Calculated properties

Within DD-RSH-CAM, Ni in an interstitial position (Ni_{i}) in rhombohedral BTO [R3m, #160] (remark: further charges may be stable) is found to have a trap level Et − Ev (+4/+3) of 0.48 eV, a trap depth Ec − Et (+4/+3) of 4.74 eV, a trap level Et − Ev (+3/+2) of 1.30 eV, a trap depth Ec − Et (+3/+2) of 3.93 eV, a trap level Et − Ev (+2/+1) of 3.44 eV and a trap depth Ec − Et (+2/+1) of 1.78 eV. Zn2WO4 [C2/c] was studied in HSE06 hybrid DFT, where its volume equals 13.7 Å³/atom.